Calculated properties

| compound | space group | system | method | remark | result | observed |
|---|---|---|---|---|---|---|
| GaAuNb | No. 11 | - | r2SCAN meta-GGA | - | energy above hull (E_hull) 35 meV per atom; atomization energy per atom 4.50 eV atom⁻¹; DOS at EF 0.35 per eV per atom; band-structure Sommerfeld coefficient γ_band 2.43 mJ/(mol K²); density 11.77 g/cm3; spin-orbit-corrected formation energy per atom -0.280 eV atom⁻¹ | - |
| Y3Ni8Cu | R3m | - | r2SCAN meta-GGA | - | energy above hull (E_hull) 33 meV per atom; atomization energy per atom 4.77 eV atom⁻¹; DOS at EF 0.67 per eV per atom; band-structure Sommerfeld coefficient γ_band 19.0 mJ/(mol K²); density 7.82 g/cm3 | - |
| Ir₃Ca₅O₁₂ | No. 189 | - | r2SCAN meta-GGA | - | energy above hull (E_hull) 0.0 meV per atom; atomization energy per atom 5.45 eV atom⁻¹; DOS at EF 0.15 per eV per atom; band-structure Sommerfeld coefficient γ_band 7.0 mJ/(mol K²); density 6.57 g/cm3; spin-orbit-corrected formation energy per atom -2.178 eV atom⁻¹ | - |
| HfMoSn2Se8 | C2/m | sheet, 2 layers | PBEsol+DMFT | not the ground state | electronic specific heat coefficient Cel/T 34.13 mJ/(mol K²) | - |
| In₂TlMg₃Gd₃ | No. 189 | - | r2SCAN meta-GGA | - | energy above hull (E_hull) 1 meV per atom; atomization energy per atom 3.14 eV atom⁻¹; DOS at EF 0.12 per eV per atom; band-structure Sommerfeld coefficient γ_band 2.61 mJ/(mol K²); density 6.96 g/cm3; spin-orbit-corrected formation energy per atom -0.479 eV atom⁻¹ | - |
| Al₃GaTi₄ | No. 47 | - | r2SCAN meta-GGA | - | energy above hull (E_hull) 6 meV per atom; atomization energy per atom 4.51 eV atom⁻¹; DOS at EF 0.67 per eV per atom; band-structure Sommerfeld coefficient γ_band 12.64 mJ/(mol K²); density 4.46 g/cm3 | - |
| MgTi2CSn | P4/mmm | - | PBEsol+DMFT | - | electronic specific heat coefficient Cel/T 11.340 mJ/(mol K²) | - |
| ULi₂Te₃ | No. 12 | - | r2SCAN+rVV10 | - | energy above hull (E_hull) 36 meV per atom; atomization energy per atom 3.87 eV atom⁻¹; DOS at EF 0.17 per eV per atom; band-structure Sommerfeld coefficient γ_band 2.40 mJ/(mol K²); density 6.25 g/cm3 | - |
| Th3N4 | R-3m | - | r2SCAN, quasi-harmonic to first order, at constant pressure, with the electrons' part, if any | - | r2SCAN isobaric heat capacity at 300 K 149.1 J/(mol K) | heat capacity = 155.9 J/(mol K) (298 K) |
| MoNb₃O₈ | No. 8 | - | r2SCAN meta-GGA | - | energy above hull (E_hull) 131 meV per atom; atomization energy per atom 6.50 eV atom⁻¹; DOS at EF 0.17 per eV per atom; band-structure Sommerfeld coefficient γ_band 4.9 mJ/(mol K²); density 5.24 g/cm3 | - |
| VP₂O₇ | No. 4 | - | r2SCAN+U | - | 50 K vibrational entropy 8 J/(mol K); 100 K vibrational entropy 32 J/(mol K); 200 K vibrational entropy 89 J/(mol K); 298 K vibrational entropy 143 J/(mol K); 600 K vibrational entropy 273 J/(mol K); 1000 K vibrational entropy 388 J/(mol K) | - |
| MgBa₂P₂ | No. 72 | - | r2SCAN+rVV10 | - | molar heat capacity at constant volume at 50 K 44.0 J/(mol K); molar heat capacity at constant volume at 100 K 80.5 J/(mol K); molar heat capacity at constant volume at 200 K 108.5 J/(mol K); molar heat capacity at constant volume at 298 K 117.0 J/(mol K); molar heat capacity at constant volume at 600 K 122.5 J/(mol K); molar heat capacity at constant volume at 1000 K 124.0 J/(mol K) | - |